First-principles data

r2SCAN+rVV10 gives orthorhombic NbF₅ (No. 26) a hole effective mass along the c axis of 19 m0 and a hole eff. mass (a direction) of 20 m0.

r²SCAN gives orthorhombic TaMnNi₅Rh (No. 47) a 589 nm reflectivity of 63.04 %, a real refractive index (589 nm) of 4.616, a 589 nm extinction coefficient of 4.291, a real refractive index (193 nm) of 1.137 and a 193 nm extinction coefficient of 2.210.